Computed values

We ran r2SCAN on orthorhombic Zn₂SiO₅ (space group Imm2) and found that its vibrational Helmholtz energy A_vib at 50 K is 79 meV per atom, its vibrational Helmholtz energy A_vib at 100 K is 77 meV per atom, its vibrational Helmholtz energy A_vib at 200 K is 68 meV per atom, its vibrational Helmholtz energy A_vib at 298 K is 51 meV per atom, its vibrational Helmholtz energy A_vib at 600 K is -32 meV per atom and its vibrational Helmholtz energy A_vib at 1000 K is -195 meV per atom.
When trigonal MgNiCoF₆ (space group P3̄1c) is calculated with r²SCAN+U, the vibrational Helmholtz energy A_vib at 50 K is 55 meV per atom, the vibrational Helmholtz energy A_vib at 100 K is 54 meV per atom, the vibrational Helmholtz energy A_vib at 200 K is 45 meV per atom, the vibrational Helmholtz energy A_vib at 298 K is 28 meV per atom, the vibrational Helmholtz energy A_vib at 600 K is -64 meV per atom and the vibrational Helmholtz energy A_vib at 1000 K is -243 meV per atom.
We ran r²SCAN+U on BaMn2(P2O7)2 (space group P-1) and found that its vibrational Helmholtz energy A_vib at 50 K is 92 meV per atom, its vibrational Helmholtz energy A_vib at 100 K is 91 meV per atom, its vibrational Helmholtz energy A_vib at 200 K is 83 meV per atom, its vibrational Helmholtz energy A_vib at 298 K is 70 meV per atom, its vibrational Helmholtz energy A_vib at 600 K is -4 meV per atom and its vibrational Helmholtz energy A_vib at 1000 K is -152 meV per atom.
When tetragonal Hf₂TiO₆ (space group P4₂/mnm) is calculated with r2SCAN, the vibrational Helmholtz energy A_vib at 50 K is 66 meV per atom, the vibrational Helmholtz energy A_vib at 100 K is 65 meV per atom, the vibrational Helmholtz energy A_vib at 200 K is 56 meV per atom, the vibrational Helmholtz energy A_vib at 298 K is 39 meV per atom, the vibrational Helmholtz energy A_vib at 600 K is -47 meV per atom and the vibrational Helmholtz energy A_vib at 1000 K is -217 meV per atom.
We ran r2SCAN on ilmenite KSbO₃ and found that its vibrational Helmholtz energy A_vib at 50 K is 64 meV per atom, its vibrational Helmholtz energy A_vib at 100 K is 63 meV per atom, its vibrational Helmholtz energy A_vib at 200 K is 52 meV per atom, its vibrational Helmholtz energy A_vib at 298 K is 34 meV per atom, its vibrational Helmholtz energy A_vib at 600 K is -57 meV per atom and its vibrational Helmholtz energy A_vib at 1000 K is -233 meV per atom.
We ran r2SCAN on BiSc2RuO8 (space group Cmmm) and found that its vibrational Helmholtz energy A_vib at 50 K is 66 meV per atom, its vibrational Helmholtz energy A_vib at 100 K is 65 meV per atom, its vibrational Helmholtz energy A_vib at 200 K is 57 meV per atom, its vibrational Helmholtz energy A_vib at 298 K is 42 meV per atom, its vibrational Helmholtz energy A_vib at 600 K is -41 meV per atom and its vibrational Helmholtz energy A_vib at 1000 K is -207 meV per atom.
When PuBr3-type DyCl₃ is calculated with r²SCAN+rVV10, the vibrational Helmholtz energy A_vib at 50 K is 31 meV per atom, the vibrational Helmholtz energy A_vib at 100 K is 27 meV per atom, the vibrational Helmholtz energy A_vib at 200 K is 9 meV per atom, the vibrational Helmholtz energy A_vib at 298 K is -21 meV per atom, the vibrational Helmholtz energy A_vib at 600 K is -155 meV per atom and the vibrational Helmholtz energy A_vib at 1000 K is -391 meV per atom.
When cubic TaO (space group Pm3̄m) is calculated with r2SCAN, the vibrational Helmholtz energy A_vib at 50 K is 57 meV per atom, the vibrational Helmholtz energy A_vib at 100 K is 55 meV per atom, the vibrational Helmholtz energy A_vib at 200 K is 43 meV per atom, the vibrational Helmholtz energy A_vib at 298 K is 23 meV per atom, the vibrational Helmholtz energy A_vib at 600 K is -76 meV per atom and the vibrational Helmholtz energy A_vib at 1000 K is -264 meV per atom.
When monoclinic SrWF₅ (space group C2/c) is calculated with r²SCAN+U, the vibrational Helmholtz energy A_vib at 50 K is 43 meV per atom, the vibrational Helmholtz energy A_vib at 100 K is 39 meV per atom, the vibrational Helmholtz energy A_vib at 200 K is 22 meV per atom, the vibrational Helmholtz energy A_vib at 298 K is -5 meV per atom, the vibrational Helmholtz energy A_vib at 600 K is -128 meV per atom and the vibrational Helmholtz energy A_vib at 1000 K is -348 meV per atom.
When triclinic Co(SO₄)F (space group P1̄) is calculated with r²SCAN+U, the vibrational Helmholtz energy A_vib at 50 K is 87 meV per atom, the vibrational Helmholtz energy A_vib at 100 K is 85 meV per atom, the vibrational Helmholtz energy A_vib at 200 K is 77 meV per atom, the vibrational Helmholtz energy A_vib at 298 K is 62 meV per atom, the vibrational Helmholtz energy A_vib at 600 K is -15 meV per atom and the vibrational Helmholtz energy A_vib at 1000 K is -170 meV per atom.
When tetragonal BaGaAlSe₄ (space group P4/nbm) is calculated with r²SCAN+rVV10, the vibrational Helmholtz energy A_vib at 50 K is 29 meV per atom, the vibrational Helmholtz energy A_vib at 100 K is 24 meV per atom, the vibrational Helmholtz energy A_vib at 200 K is 2 meV per atom, the vibrational Helmholtz energy A_vib at 298 K is -32 meV per atom, the vibrational Helmholtz energy A_vib at 600 K is -176 meV per atom and the vibrational Helmholtz energy A_vib at 1000 K is -427 meV per atom.
We ran r2SCAN on monoclinic Mg₂MoO₄(SeO₃) (space group P2₁) and found that its vibrational Helmholtz energy A_vib at 50 K is 72 meV per atom, its vibrational Helmholtz energy A_vib at 100 K is 71 meV per atom, its vibrational Helmholtz energy A_vib at 200 K is 61 meV per atom, its vibrational Helmholtz energy A_vib at 298 K is 44 meV per atom, its vibrational Helmholtz energy A_vib at 600 K is -43 meV per atom and its vibrational Helmholtz energy A_vib at 1000 K is -211 meV per atom.
When Ge2SeS3 (space group Cm) is calculated with r²SCAN+rVV10, the vibrational Helmholtz energy A_vib at 50 K is 39 meV per atom, the vibrational Helmholtz energy A_vib at 100 K is 34 meV per atom, the vibrational Helmholtz energy A_vib at 200 K is 15 meV per atom, the vibrational Helmholtz energy A_vib at 298 K is -15 meV per atom, the vibrational Helmholtz energy A_vib at 600 K is -145 meV per atom and the vibrational Helmholtz energy A_vib at 1000 K is -376 meV per atom.
When Ti7TaC8 (space group Fm-3m) is calculated with r2SCAN, the vibrational Helmholtz energy A_vib at 50 K is 82 meV per atom, the vibrational Helmholtz energy A_vib at 100 K is 81 meV per atom, the vibrational Helmholtz energy A_vib at 200 K is 77 meV per atom, the vibrational Helmholtz energy A_vib at 298 K is 66 meV per atom, the vibrational Helmholtz energy A_vib at 600 K is 1 meV per atom and the vibrational Helmholtz energy A_vib at 1000 K is -140 meV per atom.
We ran r2SCAN on anatase (TiO₂) and found that its vibrational Helmholtz energy A_vib at 50 K is 72 meV per atom, its vibrational Helmholtz energy A_vib at 100 K is 71 meV per atom, its vibrational Helmholtz energy A_vib at 200 K is 64 meV per atom, its vibrational Helmholtz energy A_vib at 298 K is 50 meV per atom, its vibrational Helmholtz energy A_vib at 600 K is -28 meV per atom and its vibrational Helmholtz energy A_vib at 1000 K is -185 meV per atom.
We ran r²SCAN+U on orthorhombic Mg₁₄CoVO₁₆ (space group Pmmm) and found that its vibrational Helmholtz energy A_vib at 50 K is 72 meV per atom, its vibrational Helmholtz energy A_vib at 100 K is 72 meV per atom, its vibrational Helmholtz energy A_vib at 200 K is 68 meV per atom, its vibrational Helmholtz energy A_vib at 298 K is 56 meV per atom, its vibrational Helmholtz energy A_vib at 600 K is -13 meV per atom and its vibrational Helmholtz energy A_vib at 1000 K is -160 meV per atom.